We ran DFT-r2SCAN on orthorhombic HfNb2B4 (Immm) and found that its elastic constant (C11) is 573 GPa, its elastic constant (C12) is 152 GPa, its elastic constant (C13) is 96.0 GPa, its elastic constant (C22) is 485 GPa, its elastic constant (C23) is 139 GPa and its elastic constant (C33) is 579 GPa.

When W4S6TeSe (Cm) is calculated with vdW-DF-cx (remark: doubtful: it includes the strain energy of another functional's geometry), the energy of formation is -0.79 eV/atom.